First-principles data

r2SCAN+rVV10 gives Rb4PoS in R-3m an electron density-of-states effective mass of 0.30 m_0, a conduction-band effective DOS at room temperature of 4.2e+18 cm⁻³, an energy offset of the second conduction band from the first of 1.89 eV, a valence-band hole effective mass of 5.5 m_0, a hole density-of-states effective mass of 13 m_0 and a 300 K effective density of valence-band states N_V of 1.1e+21 cm⁻³. r2SCAN+D3(BJ) gives C₁₀H₈I₂N₂Pt in C2/c, #15 (at a pressure of 0.5 GPa) a theoretical bandgap of 1.76 eV. PET-MAD-S 1.6 (machine-learned potential) gives CuCdGe₂As₄ in I4̄, #82 (+2.4% (001) biaxial strain) a mean atomic volume of 23.6 Å3/atom. DFT-r2SCAN predicts that Ba₃MgIn in Cmcm, #63 has a bulk modulus B of 15 GPa. DFT-r2SCAN predicts that Mg₂Si₂As₃P in C2, #5 has a principal component of the electric field gradient at the magnesium site of 1.23 ×10²¹ V/m², an EFG asymmetry parameter η at the Mg site of 0.17, a Mg quadrupolar coupling constant C_Q (absolute value) of 5.92 MHz, a position of the highest-frequency peak in the magnesium NQR spectrum of 1.77 MHz, a principal component of the electric field gradient at the silicon site of 0.37 ×10²¹ V/m² and an EFG asymmetry parameter η at the Si site of 0.86. r2SCAN+rVV10 gives GeO in Pca2₁, #29 (at 300 kelvin) a third-order force as a percentage of the second-order force for classical thermal displacements of 17, a Γ_4ph as a percentage of Γ_total for heat-carrying phonons of 7 and a percentage of κ_lat carried by phonon coherences of 1. MACE-MPA-0 (machine-learned potential) gives La3CaAu in Pm-3m a bulk modulus B of 34 GPa. DFT-r2SCAN gives the (001) surface plane of Ba₄Sn₂RuO₁₀ in I4/mmm, #139 an E_vac − E_F of 2.12 eV. DFT-r2SCAN gives AuInS₂ in R3̄m, #166 an average QTAIM charge of Au of 0.18 e, an average QTAIM charge of In of 1.45 e and an average QTAIM charge of S of -0.81 e. DFT-r2SCAN gives Gd2OsIrP2O2 in P-4m2 a principal component of the electric field gradient at the gadolinium site of 10.9 ×10²¹ V/m², an EFG asymmetry parameter η at the Gd site of 0.11, a Gd quadrupolar coupling constant C_Q (absolute value) of 334 MHz, a position of the highest-frequency peak in the gadolinium NQR spectrum of 167 MHz, a principal component of the electric field gradient at the phosphorus site of -4.09 ×10²¹ V/m² and an EFG asymmetry parameter η at the P site of 0.63. DFT-HSE06 predicts that AcRhBr in R-3m has a theoretical bandgap of 0.00 eV. DFT-r2SCAN gives Sr8PtAu2N in P2/m a mean atomic volume of 36.3 Å3/atom. spin-polarised G0W0 from HSE06 (with PBEsol+U's spin-orbit coupling added) gives Li₈MnO₆ in R3̄, #148 an energy separation between spin-up and spin-down conduction band minima from one-shot GW on HSE06 with spin-orbit interaction of 0.00 eV, an E_g (HSE06+G0W0+SOC) of 5.24 eV and a separation between the CBM and the lowest empty d state in spin-orbit-corrected one-shot GW starting from HSE06 of 0.00 eV. DFT-r2SCAN gives GaAs(110) contacted by Ru₂Si an energy per unit interface area of 0.524 J/m2. DFT-r2SCAN gives BaAcMnS₄ in Cmcm, #63 an electronic DOS at the Fermi energy of 0.13 per eV per atom. DFT-r2SCAN predicts that Ba₄Ag in Pm3̄m, #221 has a wavelength of the reflectance dip of 550 nm and a reflectance at the dip minimum of 52 %. DFT-r2SCAN predicts that La6PaO12 in R-3 has a net magnetic moment μ of 0.05 Bohr magnetons per atom. DFT-r2SCAN predicts that Sc₂RuZn₂ in I4/mmm, #139 has a color coordinate L* of 82, a CIELAB a* of -2, a CIE b* of 6 and a chroma in the CIE L*a*b* colour space of 7. DFT-r2SCAN predicts that LuScTe₂ in P3̄m1, #164 has a modulus of rigidity of 34 GPa and an elastic modulus of 88 GPa. HSE06 with spin–orbit coupling gives antiperovskite Ni₃InN an intrinsic Seebeck coefficient at room temperature with DOS scattering of -2 uV/K, an intrinsic Seebeck coefficient at 600 K with DOS scattering of -4 uV/K and an intrinsic Seebeck coefficient at 900 K with DOS scattering of -8 uV/K. DFT-r2SCAN gives SrIrGa₆ in P4/mmm, #123 an electronic DOS at the Fermi energy of 0.33 per eV per atom. DFT-r2SCAN predicts that Ti₄Co₆Rh₂In₃Ga in R3̄m, #166 has a net magnetic moment μ of 0.00 Bohr magnetons per atom. DFT-r2SCAN predicts that Zr₄VGa₃ in I4/mcm, #140 has a principal component of the electric field gradient at the zirconium site of -3.19 ×10²¹ V/m², an EFG asymmetry parameter η at the Zr site of 0.95, a Zr quadrupolar coupling constant C_Q (absolute value) of 13.6 MHz, a position of the highest-frequency peak in the zirconium NQR spectrum of 3.62 MHz, a principal component of the electric field gradient at the vanadium site of -4.25 ×10²¹ V/m² and an EFG asymmetry parameter η at the V site of 0.09. DFT-PBEsol predicts that Ti₂AuB₂ in Cmmm, #65 has a bulk resistivity at room temperature of 16.8 uOhm cm. DFT-r2SCAN predicts that Y₂BiTeO₈ in Cmmm, #65 has a principal component of the electric field gradient at the tellurium site of 5.42 ×10²¹ V/m² and an EFG asymmetry parameter η at the Te site of 0.89. r2SCAN+rVV10 shifted to the HSE06 gap gives Sr₃EuN₂I₂ in P3m1, #156 a static index of refraction (electronic only) of 2.35, an optical permittivity ε_opt of 5.50, a real part of the complex refractive index at 589 nm of 2.32, a double refraction at long wavelengths of 0.087, a birefringence at a wavelength of 589 nm of 0.242 and an E_onset (direct absorption, α = 1/μm) of 1.62 eV. DFT-HSE06 gives RaMn(PO4)2 in C2/m a theoretical direct band gap of 3.41 eV and a theoretical E_g (with SOC) of 3.40 eV. DFT-r2SCAN predicts that V2B in Fddd has an unscreened plasma frequency of 3.11 eV, a root-mean-square Fermi velocity of 2.64 ×10⁵ m/s, a ρλ of 14.6 ×10⁻¹⁶ Ω m², a ħω_p,min of 1.71 eV, a ħω_p (max) of 3.80 eV and a resistivity × MFP along the best axis of 9.82 ×10⁻¹⁶ Ω m². r2SCAN+U gives SrMn₂O₄ in Pbcm, #57 an electron density-of-states effective mass of 2.6 m_0, a conduction-band effective DOS at room temperature of 1.1e+20 cm⁻³, an energy distance to the next-lowest conduction band with the same spin orientation of 0.02 eV, a valence-band hole effective mass of 9.6 m_0, a hole density-of-states effective mass of 16 m_0 and a 300 K effective density of valence-band states N_V of 1.6e+21 cm⁻³. DFT-r2SCAN gives MgCu₂Ga₃ in Immm, #71 a ΔE_f of -0.11 eV per atom. rVV10 gives an ultrathin sheet of W₃MoS₄Te₄ in Cm, #8 (1-layer slab) a CBM depth below vacuum of 3.92 eV. DFT-HSE06 predicts that a neutral Pb monovacancy (4-fold site) in PtPb₃Bi in P4₂/mnm, #136 (pure-element reservoirs, 40-atom supercell) (remark: doubtful: it includes the strain energy of another functional's geometry) has an E_form of 1.23 eV.